DFT results

crystal & space group & case & functional & remark & result & experiment \\
\hline
MnPO3F·2H2O & P-1 & - & r²SCAN+U+rVV10 & - & isochoric heat capacity C$_V$ at T = 50 K 30 J/(mol K); isochoric heat capacity C$_V$ at T = 100 K 76 J/(mol K); isochoric heat capacity C$_V$ at T = 200 K 137 J/(mol K); isochoric heat capacity C$_V$ at T = 298 K 174 J/(mol K); isochoric heat capacity C$_V$ at T = 600 K 227 J/(mol K); isochoric heat capacity C$_V$ at T = 1000 K 254 J/(mol K) & - \\
BaCa4Pd5 & P4/mmm & - & DFT-r2SCAN & - & energy above hull (E$_{hull}$) 39 meV per atom; E$_{coh}$ per atom 3.70 eV atom⁻¹; N(E$_F$) 0.28 per eV per atom; unrenormalized Sommerfeld coefficient γ$_0$ 6.7 mJ/(mol K²); ρ 6.04 g/cm³ & - \\
InSc$_2$Se$_4$ & #63 & - & DFT-r2SCAN & - & phonon contribution to the entropy (T = 50 K) 42.0 J/(mol K); phonon contribution to the entropy (T = 100 K) 109.2 J/(mol K); phonon contribution to the entropy (T = 200 K) 209.3 J/(mol K); phonon contribution to the entropy (T = 298 K) 274.4 J/(mol K); phonon contribution to the entropy (T = 600 K) 394.1 J/(mol K); phonon contribution to the entropy (T = 1000 K) 482.3 J/(mol K) & - \\
CoTe & P4/nmm & sheet, 4 layers & PBEsol+DMFT & - & electronic specific-heat coefficient γ 7.236 mJ/(mol K²) & - \\
Hf$_3$AlN$_2$ & #194 & - & r²SCAN, quasi-harmonic to first order, at constant pressure, with the electrons' part, if any & - & r2SCAN isobaric heat capacity at 300 K 127.8 J/(mol K) & - \\
GaPd$_6$Sc$_5$ & #71 & - & DFT-r2SCAN & - & energy above hull (E$_{hull}$) 36 meV per atom; E$_{coh}$ per atom 4.84 eV atom⁻¹; N(E$_F$) 0.55 per eV per atom; unrenormalized Sommerfeld coefficient γ$_0$ 15.6 mJ/(mol K²); ρ 7.48 g/cm³ & - \\
BiLa$_6$Se$_5$ & #12 & - & r²SCAN+rVV10 & - & energy above hull (E$_{hull}$) 19 meV per atom; E$_{coh}$ per atom 5.55 eV atom⁻¹; N(E$_F$) 0.52 per eV per atom; unrenormalized Sommerfeld coefficient γ$_0$ 14.6 mJ/(mol K²); ρ 6.75 g/cm³; ΔE$_f$ with SOC -2.092 eV atom⁻¹ & - \\
Ta$_4$FeNiO$_{12}$ & #65 & - & r²SCAN+U & - & phonon contribution to the entropy (T = 50 K) 29 J/(mol K); phonon contribution to the entropy (T = 100 K) 92 J/(mol K); phonon contribution to the entropy (T = 200 K) 232 J/(mol K); phonon contribution to the entropy (T = 298 K) 356 J/(mol K); phonon contribution to the entropy (T = 600 K) 625 J/(mol K); phonon contribution to the entropy (T = 1000 K) 842 J/(mol K) & - \\
monoclinic Li$_2$SO$_4$ & - & - & DFT-r2SCAN & - & isochoric heat capacity C$_V$ at T = 50 K 18.2 J/(mol K); isochoric heat capacity C$_V$ at T = 100 K 42.7 J/(mol K); isochoric heat capacity C$_V$ at T = 200 K 84.0 J/(mol K); isochoric heat capacity C$_V$ at T = 298 K 111.3 J/(mol K); isochoric heat capacity C$_V$ at T = 600 K 149.8 J/(mol K); isochoric heat capacity C$_V$ at T = 1000 K 164.5 J/(mol K) & heat capacity 120.96 J/(mol K) (298.15 K) \\
CoMnGe & #46 & - & DFT-r2SCAN & - & energy above hull (E$_{hull}$) 0.0 meV per atom; E$_{coh}$ per atom 4.19 eV atom⁻¹; N(E$_F$) 0.29 per eV per atom; unrenormalized Sommerfeld coefficient γ$_0$ 2.04 mJ/(mol K²); ρ 7.97 g/cm³ & - \\
Zn$_8$Au$_6$Ge & #148 & - & DFT-r2SCAN & - & energy above hull (E$_{hull}$) 44 meV per atom; E$_{coh}$ per atom 2.57 eV atom⁻¹; N(E$_F$) 0.25 per eV per atom; unrenormalized Sommerfeld coefficient γ$_0$ 8.7 mJ/(mol K²); ρ 11.34 g/cm³; ΔE$_f$ with SOC -0.173 eV atom⁻¹ & - \\
Ga$_{10}$NiY$_3$ & #47 & - & DFT-r2SCAN & - & energy above hull (E$_{hull}$) 0.0 meV per atom; E$_{coh}$ per atom 3.84 eV atom⁻¹; N(E$_F$) 0.22 per eV per atom; unrenormalized Sommerfeld coefficient γ$_0$ 7.3 mJ/(mol K²); ρ 6.50 g/cm³ & - \\
FeMn$_2$Ti & #216 & - & DFT-r2SCAN & - & energy above hull (E$_{hull}$) 92 meV per atom; E$_{coh}$ per atom 3.98 eV atom⁻¹; N(E$_F$) 0.14 per eV per atom; unrenormalized Sommerfeld coefficient γ$_0$ 1.36 mJ/(mol K²); ρ 6.78 g/cm³ & - \\
PtLa$_2$S & #166 & - & r²SCAN+rVV10 & - & energy above hull (E$_{hull}$) 98 meV per atom; E$_{coh}$ per atom 6.17 eV atom⁻¹; N(E$_F$) 0.58 per eV per atom; unrenormalized Sommerfeld coefficient γ$_0$ 5.48 mJ/(mol K²); ρ 7.83 g/cm³; ΔE$_f$ with SOC -1.738 eV atom⁻¹ & - \\
NbAuBi & I4/mmm & - & DFT-r2SCAN & - & energy above hull (E$_{hull}$) 42 meV per atom; E$_{coh}$ per atom 4.13 eV atom⁻¹; N(E$_F$) 0.50 per eV per atom; unrenormalized Sommerfeld coefficient γ$_0$ 3.57 mJ/(mol K²); ρ 12.58 g/cm³; ΔE$_f$ with SOC -0.040 eV atom⁻¹ & - \\
Nb2CuCS2 & P3m1 & at 2.5 GPa & PBEsol+DMFT & - & electronic specific-heat coefficient γ 3.966 mJ/(mol K²) & - \\
CrVO4-type VInO$_4$ & - & - & DFT-PBEsol & - & min. optical phonon freq. at Γ (imag. as negative) 101.9 cm^-1; orientation-averaged linear thermal expansion coefficient α$_L$(300 K) 4.821 ppm/°C; mode-averaged Grüneisen parameter at T = 300 K 0.480; isobaric heat capacity at 300 K 111.36 J/(mol K); entropy at 298.15 K 117.96 J/(mol K) & - \\
Ru$_2$MnNb & #123 & - & DFT-r2SCAN & - & energy above hull (E$_{hull}$) 20 meV per atom; E$_{coh}$ per atom 5.86 eV atom⁻¹; N(E$_F$) 0.36 per eV per atom; unrenormalized Sommerfeld coefficient γ$_0$ 3.40 mJ/(mol K²); ρ 9.77 g/cm³ & - \\
Hf3NbCN3 & Pm-3m & - & PBEsol+DMFT & - & electronic specific-heat coefficient γ 6.816 mJ/(mol K²) & - \\
Pu$_2$LiBr$_6$ & #162 & - & r²SCAN+rVV10 & - & energy above hull (E$_{hull}$) 37 meV per atom; E$_{coh}$ per atom 3.84 eV atom⁻¹; N(E$_F$) 0.80 per eV per atom; unrenormalized Sommerfeld coefficient γ$_0$ 17.01 mJ/(mol K²); ρ 5.61 g/cm³; ΔE$_f$ with SOC -1.805 eV atom⁻¹ & - \\
FeLaSi & #129 & - & DFT-r2SCAN & - & heat capacity C$_p$ at 300 K 71.7 J/(mol K); gravimetric heat capacity (T = 300 K) 0.322 J g⁻¹ K⁻¹; electronic contribution to the heat capacity 1.5 J/(mol K) & - \\
Ta$_{20.1}$Hf$_{9.9}$O$_{70}$ glass & - & - & r²SCAN+rVV10 & a learned potential made the glass & vibrational entropy at 300 K 2.44 k_B per atom; zero-point energy 70.7 meV per atom & - \\
AgPdO$_2$ & #47 & +1% (001) biaxial strain & PBEsol+DMFT & - & electronic specific-heat coefficient γ 3.960 mJ/(mol K²) & - \\
B1 RbF & - & - & DFT-r2SCAN & - & isochoric heat capacity C$_V$ at T = 50 K 20.6 J/(mol K); isochoric heat capacity C$_V$ at T = 100 K 36.8 J/(mol K); isochoric heat capacity C$_V$ at T = 200 K 45.8 J/(mol K); isochoric heat capacity C$_V$ at T = 298 K 48.0 J/(mol K); isochoric heat capacity C$_V$ at T = 600 K 49.4 J/(mol K); isochoric heat capacity C$_V$ at T = 1000 K 49.8 J/(mol K) & heat capacity 50.5 J/(mol K) (B1, 298.15 K) \\